First-principles data

K2CdSnS4 (I-42m); DFT (r2SCAN); unit-cell volume 411.7 Å³; number of formula units Z 2
InGaN2 (P3m1); BLYP+D3; unit cell volume 56.75 Å³; number of formula units Z 1